Simulation summary

r2SCAN run on InCuTeS [Cc] finished: band gap's slope at 300 K (by thermal expansion) = -0.05 meV/K, band gap's zero point shift (by thermal expansion) = -15 meV, band gap's shift at 300 K (by thermal expansion) = -21 meV
r2SCAN run on In4As3P [P-43m] finished: band gap's slope at 300 K = -0.26 meV/K, band gap's zero point shift = -45 meV, band gap's shift at 300 K = -98 meV, band gap's change from 0 to 300 K = -53 meV, mean electronic permittivity = 12.10
r2SCAN run on AlScCO [P6₃mc] finished: band gap's slope at 300 K (by vibrations at a fixed lattice) = -0.17 meV/K, band gap's zero point shift (by vibrations at a fixed lattice) = -202 meV, band gap's shift at 300 K (by vibrations at a fixed lattice) = -222 meV